Simulation summary

Cd3Sc3P3SeS2 in Cm by rVV10+SOC => atomic volume 27 A^3/atom
F8MgSc2 in C2/m by r2SCAN => energy above hull (E_hull) 30 meV/atom, cohesive energy (E_coh) 5.64 eV/atom, mass per unit volume 3.41 g/cm3
FeNbTa in Ima2 by r2SCAN => zz component of the Ta electric-field-gradient tensor in its principal axis system 13.7 ×10²¹ V/m², ηQ(Ta) 0.63, magnitude of e²qQ/h at the Ta site 1052 MHz, maximum tantalum nuclear quadrupole resonance (NQR) frequency 216 MHz, zz component of the Nb electric-field-gradient tensor in its principal axis system 4.35 ×10²¹ V/m², ηQ(Nb) 0.48
BaIrRh in Imma by PBEsol => D(E) averaged from about 0.2 eV below to about 0.2 eV above EF 1.168 states/eV per atom, G_VRH 39.57 GPa, polycrystalline Young's modulus (Hill) 107.9 GPa, direction-averaged Drude plasma frequency 3.478 eV, mean ρ0 × λ over crystal directions 12.66 10⁻¹⁶ Ω m², VRH Poisson's ratio 0.364
Al2CuLaZn in I-4m2 by HSE06 => D(E) averaged from about 0.2 eV below to about 0.2 eV above EF 0.346 states/eV per atom, G_VRH 44.73 GPa, polycrystalline Young's modulus (Hill) 112.4 GPa, elastic tensor component C11 152.7 GPa, elastic tensor component C12 27.88 GPa, elastic tensor component C13 51.65 GPa
FeGa3 (iron trigallide) in P42/mnm by r2SCAN => hole Fröhlich coupling constant 0.60, Fröhlich α for electrons 0.40
BeC2 (beryllium acetylide) in P42/mnm by rev-vdW-DF2 (remark: without LO-TO splitting) => highest optical phonon frequency at Γ 1925 cm-1
Ni2RhW in Pmmn by r2SCAN => intensity reflection coefficient at 450 nm 64 %, intensity reflection coefficient at 550 nm 63 %, intensity reflection coefficient at 633 nm 64 %, intensity reflection coefficient at 650 nm 63 %
Tl3Ca2Cl7 in Cmmm by r2SCAN => r2SCAN band gap before spin-orbit correction 3.57 eV
LiPRb2Se4 in Fddd by r2SCAN+rVV10 => electron DOS effective mass 3.7 mₑ, effective conduction band density of states (300 K) 1.8e+20 cm⁻³, E_CB2 − E_CB1 0.07 eV, hole effective mass mp* 1.4 mₑ, density-of-states mass md* for holes 2.4 mₑ, effective valence band density of states (300 K) 9.2e+19 cm⁻³
rhombohedral TlBiS2(01-12) deposited on cubic Ge(100) by r2SCAN+rVV10 => shortest interatomic distance across the interface 2.33 Å
BiBr4La3O4 in Pmm2 by r2SCAN+rVV10 => band-gap shift per unit pressure 9.7 meV/GPa, calculated band-gap deformation potential dE_g/d ln V -0.40 eV, calculated volume deformation potential of the minimum direct band gap -0.22 eV, bulk modulus −V(∂P/∂V) 41.0 GPa